Simulation summary

orthorhombic Y₃InAl in #63; r²SCAN; saturation magnetisation μ_0M_s: 0.006 T; spin polarisation at the Fermi level: 4 %
Sr4Ce3PaN8 in R-3m; r²SCAN; saturation magnetisation μ_0M_s: 0.042 T; spin polarisation at the Fermi level: 97 %
orthorhombic LaYGaAl in #38; r²SCAN; saturation magnetisation μ_0M_s: 0.043 T; spin polarisation at the Fermi level: 6 %
monoclinic Sr₂LaPtO₆ in #14; r²SCAN; saturation magnetisation μ_0M_s: 0.079 T; spin polarisation at the Fermi level: -98 %